CaZn2P [Cm]; r²SCAN (remark: doubtful); cell volume (8 atoms) 161.6 Å³
NiFe2TiO6 [R3]; r2SCAN+U; unit cell volume (hexagonal axes, 30 atoms) 304.2 Å³
C [Fmmm]; rev-vdW-DF2; unit-cell volume 70.29 Å³; number of atoms in the cell 8
RbHg4Bi3 [P4/mmm]; r²SCAN; unit-cell volume (Z = 1) 264.8 Å³
HfTi4N6 [Cmcm]; r²SCAN; unit cell volume (44 atoms) 441.8 Å³
Ce5Sn3 [I4/mcm]; r2SCAN+rVV10; cell volume (Z = 4) 980.8 Å³
beta-cristobalite SiO2 [I-42d]; r²SCAN; volume of the conventional unit cell 180.4 Å³; number of atoms in the cell 12
YGe3 [Cmcm]; DFT-LDA; volume of the conventional unit cell 311.8 Å³; number of formula units Z 4